r2SCAN+rVV10 predicts that BL ZrTe₃ has an interfacial normal stiffness of 53.7 GPa/nm, an interlayer shear stiffness of 13.7 GPa/nm and a z_min(upper-layer nuclei) − z_max(lower-layer nuclei) of 3.31 Å.